| Formula | Space group | Method | Modulus of rigidity [GPa] | E [GPa] | Poisson's ratio (μ) | Density ρ [g/cm^3] | K [GPa] | Elastic anisotropy index Aᵁ |
|---|---|---|---|---|---|---|---|---|
| Mg$_{2}$MoN$_{4}$Sr | Pmn2$_{1}$ | DFT-r2SCAN | 44.0 | 116 | 0.32 | 4.09 | 98.6 | 1.2 |